Within r²SCAN, triclinic La4Zn5P in P-1 is found to have a unit cell volume (Z = 4) of 987.6 Å³. 4H-lead diiodide was studied in DFT-LDA, where its unit cell volume equals 235.3 Å³ and its number of formula units Z equals 2. orthorhombic AgHSe in Aem2 was studied in PBEsol+D3(BJ), where its unit cell volume equals 214.2 Å³, its number of formula units Z equals 4 and its volume per atom equals 17.85 Å³. Within MACE-MPA-0 (machine-learned potential), tetragonal Ba2CuAgC in P4/mmm is found to have a unit cell volume (5 atoms) of 134.9 Å³.